| Compound | Symmetry | Method | Result | expt. |
|---|---|---|---|---|
| Ga4PdLa5 | P4/mmm | DFT-r2SCAN | energy above hull 77 meV/atom; cohesive energy 4.16 eV/atom; states at Fermi level 0.45 per eV per atom; unenhanced Sommerfeld coefficient 10.5 mJ/(mol K²); density 6.80 g/cm³ | - |
| Ti3IrSe8 | R-3m | r2SCAN+rVV10 | energy above hull 59 meV/atom; cohesive energy 4.69 eV/atom; states at Fermi level 0.37 per eV per atom; unenhanced Sommerfeld coefficient 10.4 mJ/(mol K²); density 6.07 g/cm³; formation energy with spin-orbit coupling -1.023 eV/atom | - |
| Au4CuMg2Sr | R-3m | DFT-r2SCAN | energy above hull 97 meV/atom; cohesive energy 3.36 eV/atom; states at Fermi level 0.33 per eV per atom; unenhanced Sommerfeld coefficient 6.24 mJ/(mol K²); density 10.09 g/cm³; formation energy with spin-orbit coupling -0.513 eV/atom | - |
| GaZn4Au3 | P4/mmm | DFT-r2SCAN | energy above hull 64 meV/atom; cohesive energy 2.52 eV/atom; states at Fermi level 0.26 per eV per atom; unenhanced Sommerfeld coefficient 4.88 mJ/(mol K²); density 12.19 g/cm³; formation energy with spin-orbit coupling -0.155 eV/atom | - |
| Hf2CAs | P63/mmc | DFT-r2SCAN | energy above hull 20 meV/atom; cohesive energy 6.90 eV/atom; states at Fermi level 0.46 per eV per atom; unenhanced Sommerfeld coefficient 4.32 mJ/(mol K²); density 11.64 g/cm³; formation energy with spin-orbit coupling -1.102 eV/atom | - |
| Bi2RbF8 | C2/m | DFT-r2SCAN | energy above hull 49 meV/atom; cohesive energy 3.66 eV/atom; states at Fermi level 0.23 per eV per atom; unenhanced Sommerfeld coefficient 5.9 mJ/(mol K²); density 6.48 g/cm³; formation energy with spin-orbit coupling -2.430 eV/atom | - |
| GaIn6Ag10 | P-31m | DFT-r2SCAN | energy above hull 88 meV/atom; cohesive energy 2.67 eV/atom; states at Fermi level 0.27 per eV per atom; unenhanced Sommerfeld coefficient 11.1 mJ/(mol K²); density 9.06 g/cm³ | - |
| TiHf2P2 | P4/mbm | DFT-r2SCAN | energy above hull 93 meV/atom; cohesive energy 6.05 eV/atom; states at Fermi level 0.32 per eV per atom; unenhanced Sommerfeld coefficient 3.80 mJ/(mol K²); density 9.56 g/cm³; formation energy with spin-orbit coupling -1.210 eV/atom | - |
| Sc5Mg4 | I4/mmm | DFT-r2SCAN | energy above hull 46 meV/atom; cohesive energy 2.99 eV/atom; states at Fermi level 0.92 per eV per atom; unenhanced Sommerfeld coefficient 19.62 mJ/(mol K²); density 2.48 g/cm³ | - |
| VPdTe6 | P-1 | r2SCAN+rVV10 | energy above hull 120 meV/atom; cohesive energy 3.27 eV/atom; states at Fermi level 0.41 per eV per atom; unenhanced Sommerfeld coefficient 7.76 mJ/(mol K²); density 7.06 g/cm³; formation energy with spin-orbit coupling -0.216 eV/atom | - |
| Pd5ZnAl6 | P2/m | DFT-r2SCAN | energy above hull 55 meV/atom; cohesive energy 4.37 eV/atom; states at Fermi level 0.25 per eV per atom; unenhanced Sommerfeld coefficient 7.1 mJ/(mol K²); density 7.37 g/cm³ | - |
| Mn6N | C2/m | DFT-r2SCAN | energy above hull 6 meV/atom; cohesive energy 3.67 eV/atom; states at Fermi level 0.61 per eV per atom; unenhanced Sommerfeld coefficient 10.08 mJ/(mol K²); density 6.19 g/cm³ | - |
| BiMgFe2O6 | R3 | r2SCAN+U | energy above hull 85 meV/atom; states at Fermi level 0.07 per eV per atom; unenhanced Sommerfeld coefficient 1.6 mJ/(mol K²); density 6.47 g/cm³; formation energy with spin-orbit coupling -1.704 eV/atom | - |
| HfInMnS3 | Cmcm | DFT-r2SCAN | energy above hull 121 meV/atom; cohesive energy 4.63 eV/atom; states at Fermi level 0.29 per eV per atom; unenhanced Sommerfeld coefficient 4.14 mJ/(mol K²); density 5.88 g/cm³; formation energy with spin-orbit coupling -1.151 eV/atom | - |
| Pt8Cr2Mo | C2/m | DFT-r2SCAN | energy above hull 40 meV/atom; cohesive energy 5.59 eV/atom; states at Fermi level 0.84 per eV per atom; unenhanced Sommerfeld coefficient 21.9 mJ/(mol K²); density 17.76 g/cm³; formation energy with spin-orbit coupling -0.299 eV/atom | - |
| Au2CaGe2 | I4/mmm | DFT-r2SCAN | energy above hull 132 meV/atom; cohesive energy 3.70 eV/atom; states at Fermi level 0.47 per eV per atom; unenhanced Sommerfeld coefficient 5.55 mJ/(mol K²); density 9.24 g/cm³; formation energy with spin-orbit coupling -0.381 eV/atom | density 9.58 g/cm³ (ThCr2Si2 type, X-ray density, X-ray diffraction) |
| Ni4Ca2Ge3P | P-4m2 | DFT-r2SCAN | energy above hull 67 meV/atom; cohesive energy 4.37 eV/atom; states at Fermi level 0.51 per eV per atom; unenhanced Sommerfeld coefficient 12.0 mJ/(mol K²); density 5.94 g/cm³ | - |
| AuRhMg3 | Cmcm | DFT-r2SCAN | energy above hull 46 meV/atom; cohesive energy 3.27 eV/atom; states at Fermi level 0.35 per eV per atom; unenhanced Sommerfeld coefficient 4.20 mJ/(mol K²); density 7.31 g/cm³; formation energy with spin-orbit coupling -0.482 eV/atom | - |
| Au2MnBr6 | C2/c | r2SCAN+U+rVV10 | energy above hull 132 meV/atom; states at Fermi level 0.50 per eV per atom; unenhanced Sommerfeld coefficient 10.62 mJ/(mol K²); density 6.09 g/cm³; formation energy with spin-orbit coupling -0.385 eV/atom | - |
| CuPt6Mo | P4/mmm | DFT-r2SCAN | energy above hull 19 meV/atom; cohesive energy 5.70 eV/atom; states at Fermi level 0.75 per eV per atom; unenhanced Sommerfeld coefficient 14.16 mJ/(mol K²); density 18.65 g/cm³; formation energy with spin-orbit coupling -0.230 eV/atom | - |
| GaMn4Ge3 | R3 | DFT-r2SCAN | energy above hull 90 meV/atom; cohesive energy 3.51 eV/atom; states at Fermi level 0.56 per eV per atom; unenhanced Sommerfeld coefficient 10.56 mJ/(mol K²); density 7.28 g/cm³ | - |
| Y8NSe4S3 | R-3m | DFT-r2SCAN | energy above hull 28 meV/atom; cohesive energy 5.63 eV/atom; states at Fermi level 0.37 per eV per atom; unenhanced Sommerfeld coefficient 13.9 mJ/(mol K²); density 5.43 g/cm³ | - |
| Nb3Ga2C | P4132 | DFT-r2SCAN | energy above hull 30 meV/atom; cohesive energy 5.95 eV/atom; states at Fermi level 0.26 per eV per atom; unenhanced Sommerfeld coefficient 3.72 mJ/(mol K²); density 8.13 g/cm³ | - |
| InPdEu | P-62m | DFT-r2SCAN | energy above hull 11 meV/atom; cohesive energy 3.66 eV/atom; states at Fermi level 0.75 per eV per atom; unenhanced Sommerfeld coefficient 5.31 mJ/(mol K²); density 8.77 g/cm³ | - |